DFT results

1T-ZrSe2 (P-3m1), holes
functional: r2SCAN+SOC
remark: The undoped crystal's own electrons and holes change the coefficient by 10 μV/K or more up to 10¹⁹ per cm³ at 600 K and up to 10¹⁹ at 900 K, and the second set's often at heavier doping and lower temperature too. Those values hang on the gap, and on giving electrons and holes the same relaxation time. r2SCAN usually makes a gap too narrow. HSE06 gives these bands a gap of 0.80 eV
highest power factor normalised by the relaxation time at room temperature: 8.6 ×10¹⁰ W/(m K² s)
highest power factor normalised by the relaxation time at 600 K: 24 ×10¹⁰ W/(m K² s)
highest power factor normalised by the relaxation time at 900 K: 42 ×10¹⁰ W/(m K² s)

RhSc3O (I4/mcm, #140)
functional: r²SCAN
ΔE_f: -1.71 eV/atom

Al4Ga3ZnBa2 (P-4m2, #115)
functional: r²SCAN
volume: 22.5 Å^3/atom

Ni7Mn2Y3 (R-3m, #166)
functional: r²SCAN
orbital-resolved DOS at E_F for Y 4d (eV⁻¹ per Y atom): 0.46
orbital-resolved DOS at E_F for Mn 3d (eV⁻¹ per Mn atom): 0.37
orbital-resolved DOS at E_F for Ni 3d (eV⁻¹ per Ni atom): 0.41

Pt9Ta2Mg (P4/mmm, #123)
functional: r²SCAN
interband imaginary permittivity ε″ at 0.5 eV: 10
interband imaginary permittivity ε″ at 0.75 eV: 18
interband imaginary permittivity ε″ at 1 eV: 32
interband imaginary permittivity ε″ at 1.25 eV: 38
interband imaginary permittivity ε″ at 1.5 eV: 34
interband imaginary permittivity ε″ at 2 eV: 34

KScSnF6 (P3)
functional: r2SCAN shifted to the HSE06 gap
direct absorption edge (α = 1 μm⁻¹): 6.01 eV
theoretical absorption edge offset above E_g: 0.23 eV
direct absorption edge (α = 10 μm⁻¹): 6.04 eV
absorption coefficient at 589 nm from direct transitions: 0.00 per μm
ideal solar conversion efficiency of a 0.5 micron thick PV cell without phonon-assisted absorption: 0.0 %

tetragonal MnGa(101) on top of monoclinic CaGa4O7(100)
functional: r2SCAN+rVV10
remark: this method failed a lab check: work of separation
separation work: 1.68 J m⁻²

PbLiFrO3 (P21/m, #11)
functional: r2SCAN shifted to the HSE06 gap
theoretical absorption edge offset above E_g: 0.25 eV
direct absorption edge (α = 10 μm⁻¹): 3.49 eV
absorption coefficient at 589 nm from direct transitions: 0.00 per μm
ideal solar conversion efficiency of a 0.5 micron thick PV cell without phonon-assisted absorption: 6.9 %

Al9IrBa (P63/mmc, #194)
functional: r²SCAN
ratio of absorption cross-section to particle volume for a small sphere suspended in water at wavelengths of 400 to 700 nm: 11 μm²/μm³
ratio of absorption cross-section to particle volume for a small sphere suspended in water at wavelengths of 700 to 1350 nm: 3.6 μm²/μm³

Sr3Cu2Ga7 (C2/m)
functional: r²SCAN
unit-cell edge length a: 9.792 Å
b: 5.662 Å
lattice parameter c: 9.277 Å
calculated density: 6.051 g/cc
avg. NN distance r_NN: 2.748 Å
β angle of the conventional unit cell: 110.5 °

Cu3VSeS3 (R3m)
functional: r²SCAN
NLO coefficient d_powder: 6.10 pm/V
largest nonlinear optical coefficient d with fundamental and second harmonic polarised in the same direction: 8.56 pm/V
Miller δ: 0.027 pm/V

Zn5MgTe6 (P3m1, #156)
functional: GGA-PBEsol
remark: without LO-TO splitting
highest-frequency Γ mode without LO–TO splitting: 288 1/cm

NaB13C2 (Imma)
functional: r²SCAN
r2SCAN band gap without spin-orbit coupling: 2.75 eV

trigonal Ga2FeS4
functional: r2SCAN+rVV10
bulk elastic modulus: 43 GPa

Ag4Au4Bi (I4/mmm)
functional: r²SCAN
volume: 18.7 Å^3/atom

C2/c Ta2O5(111) on Pnma Sr2Si(100)
functional: r2SCAN+rVV10 with HSE06 band edges
E_v(Ta2O5) - E_v(Sr2Si): -3.37 eV
E_c(Ta2O5) - E_c(Sr2Si): 0.53 eV

SnMnZnO4 (P4122, #91), 300 K
functional: r2SCAN+U
lattice heat conductivity: 6.3 W m⁻¹ K⁻¹
κ_L (isotopically pure): 6.4 W m⁻¹ K⁻¹
κ_L at 100 nm grain size: 3.5 W m⁻¹ K⁻¹
thermal diffusivity due to phonons: 2.3 mm²/s
volumetric heat capacity at constant volume: 2.71 MJ/(m³ K)
anharmonic linewidth/frequency (heat-capacity-weighted, %): 2.5

BaCs3Ge2Br9 (P-3m1, #164)
functional: r2SCAN+rVV10
average Bader charge of Cs: 0.88 e
average Bader charge of Ba: 1.51 e
average Bader charge of Ge: 1.02 e
average Bader charge of Br: -0.69 e

Sn3Pt4La2Sb (P-4m2, #115)
functional: r²SCAN
DOS at the Fermi level: 0.52 per eV per atom

CrCoP2 (Pmc21, #26)
functional: WC
density of states within about 0.2 eV of the Fermi energy: 0.526 states/eV per atom
spin polarization ratio near the Fermi energy: -13.11 %
largest on-site spin moment: 0.878 μ_B

Gd5As2O10Cl (C2/m, #12)
functional: r²SCAN
energy above the convex hull: 0.0 meV/atom
cohesive energy (E_coh): 6.16 eV/atom
calculated density: 6.97 g/cc

Mo6Fe11C5 (C2/m)
functional: r²SCAN
bulk elastic modulus: 210 GPa

ZrV2Se4 (Cm)
functional: r²SCAN
Pugh ratio (K/G): 1.54
compressional wave velocity: 4.60 km/s
S-wave velocity V_S: 2.71 km/s
average sound speed v_avg: 3.00 km/s
Debye temperature θ_D: 323 K
minimum phonon thermal conductivity: 0.73 W m⁻¹ K⁻¹

SrGeSeO6 (P312, #149)
functional: r²SCAN
rms thermal displacement of Sr atoms parallel to c at 298 K: 0.070 Å
rms vibrational amplitude of strontium in a direction perpendicular to c at 298 K: 0.089 Å
rms thermal displacement of Ge atoms parallel to c at 298 K: 0.076 Å
rms vibrational amplitude of germanium in a direction perpendicular to c at 298 K: 0.058 Å
rms thermal displacement of Se atoms parallel to c at 298 K: 0.069 Å
rms vibrational amplitude of selenium in a direction perpendicular to c at 298 K: 0.055 Å